DFT results

Task: estimate the DFT (PBE) result for BiInS$_2$ [No. 187].
Answer: conventional cell volume (Z = 1) 120.0 Å³ and volume per atom 29.99 Å³

Task: estimate the r2SCAN meta-GGA result for Au$_8$Ag$_2$Si [No. 44].
Answer: volume of the unit cell (22 atoms) 390.1 Å³

Task: estimate the HSE06 hybrid DFT result for schafarzikite-type ZnSb$_2$O$_4$.
Answer: volume of the conventional unit cell (Z = 4) 442.1 Å³

Q: What does r2SCAN+rVV10 give for Sn$_2$LiRbO$_3$ [No. 167]?
A: The unit-cell volume (hexagonal axes) is 809.8 Å³ and the number of formula units Z is 6.

Task: estimate the DFT (PBE) result for Sn$_3$CdZn$_2$O$_6$ [No. 8].
Answer: unit cell volume (Z = 2) 429.2 Å³ and volume per atom 17.88 Å³

Q: What does r2SCAN meta-GGA give for CoZr$_2$Ge$_2$ [No. 12]?
A: The unit cell volume (Z = 4) is 338.0 Å³.

Q: What does PBE+D3(BJ) give for Li$_2$TeO$_3$ [No. 15]?
A: The unit cell volume is 623.7 Å³ and the number of formula units Z is 8.

Q: What does r2SCAN+rVV10 give for PdTe$_4$ [No. 164]?
A: The volume of the unit cell is 407.6 Å³ and the number of formula units Z is 3.

Q: What does DFT (PBEsol) give for ordered ZnS$_{0.25}$Se$_{0.25}$Te$_{0.5}$ [No. 160]?
A: The unit-cell volume (hexagonal axes, 24 atoms) is 582.4 Å³.

Q: What does r2SCAN+rVV10 give for W$_3$Si$_2$Ge$_4$ [No. 5]?
A: The unit cell volume (18 atoms) is 258.7 Å³.

Q: What does r2SCAN meta-GGA give for PtMgLi [No. 216]?
A: The unit cell volume is 223.3 Å³ and the number of atoms in the cell is 12.

Q: What does PET-OMat-S (machine-learned potential) give for ordered In$_2$BiSe$_{0.5}$S$_{0.5}$ [No. 22]?
A: The unit cell volume is 901.2 Å³ and the number of atoms in the cell is 32.

Task: estimate the DFT (PBEsol) result for ZnHgCd$_2$Te$_2$SeS [No. 25].
Answer: cell volume V 228.6 Å³, number of formula units Z 1 and volume per atom 28.57 Å³

Task: estimate the DFT (PBEsol) result for HfSiO$_4$ [No. 3].
Answer: conventional cell volume 296.3 Å³ and number of atoms in the cell 18

Q: What does DFT (PBE) give for bcc Ta?
A: The unit cell volume is 36.67 Å³ and the number of atoms in the cell is 2.

Task: estimate the DFT (PBEsol) result for PtLa$_2$Ge [No. 38].
Answer: conventional cell volume 202.6 Å³ and number of formula units Z 2